DFT results

Formula & Symmetry & System & Functional & Remark & Result \\
\hline
TbTaO4 & C2/c & Ta vacancy & r²SCAN with HSE06 band edges & 4f levels left out & transition level above valence band (0/-1) 2.02 eV; transition level below conduction band (0/-1) 3.68 eV; transition level above valence band (-1/-5) 2.56 eV; transition level below conduction band (-1/-5) 3.15 eV \\
Mg$_{2}$Cd$_{3}$S$_{5}$ & R$\bar{3}$m, rhombohedral & - & r²SCAN & - & lowest optical phonon at the zone centre (negative if imaginary) 55.64 cm⁻¹ \\
C$_{6}$H$_{4}$Cl$_{2}$N$_{2}$O & C2/c, monoclinic & - & r²SCAN+rVV10 & - & mean Bader charge (C) 0.57 e; mean Bader charge (H) 0.22 e; mean Bader charge (O) -1.23 e; mean Bader charge (N) -1.32 e; mean Bader charge (Cl) -0.21 e \\
Be$_{2}$CdZn$_{2}$S$_{5}$ & R3m, rhombohedral & +2% equibiaxial strain in (11$\bar{2}$0) & HSE06 & - & lowest optical phonon at the zone centre (negative if imaginary) 45.53 cm⁻¹ \\